Simulation summary

- orthorhombic Ga4Ir2YLa [Amm2]: r²SCAN states at Fermi level with spin-orbit coupling 0.60 per eV per atom
- rhombohedral GaFe3N [R-3m]: r²SCAN bulk modulus 163 GPa
- tetragonal AuNi2CuN [P4/mmm]: SG4 elastic constant C33 314.6 GPa, elastic constant C44 65.70 GPa, Drude plasma energy (mean over directions) 3.520 eV, Drude plasma energy (in the basal plane) 3.977 eV, Drude plasma energy (along c) 2.353 eV, resistivity times mean free path, ρλ (mean over directions) 13.01 10⁻¹⁶ Ω m²
- orthorhombic ZnMg3S2Te2 [Pmm2]: PET-MAD-S 1.6 (machine-learned potential) energy of formation -1.2 eV per atom